| compound | symmetry | theory | result |
|---|---|---|---|
| Be2Ge2AsP3 | C2 | r2SCAN shifted to the HSE06 gap | theoretical absorption onset relative to the band gap 1.25 eV; absorption threshold for vertical transitions at α = 10 μm⁻¹ 3.07 eV; direct-transition absorption coefficient α(589 nm) 0.036 per μm; ideal solar cell efficiency η (thickness L = 0.5 μm, direct absorption) 5.1 % |
| trigonal In$_{2}$La$_{3}$Mg | P$\bar{3}$m1, #164 | r²SCAN | La 5d contribution to N(E$_{F}$) in states per eV per La atom 1.02; La 4f contribution to N(E$_{F}$) in states per eV per La atom 0.082; In 5s contribution to N(E$_{F}$) in states per eV per In atom 0.033; In 5p contribution to N(E$_{F}$) in states per eV per In atom 0.29 |